First-principles data

| compound | symmetry | theory | remark | energy of mixing from NaLi2Se9 and NaLi2S9 in the Imm2 structure [meV/atom] |
|---|---|---|---|---|
| NaLi₂Se₂S₇ | Imm2, No. 44 | r2SCAN+D3(BJ)-ATM | doubtful: the cell and its end members may not have kept one structure | 7.453 |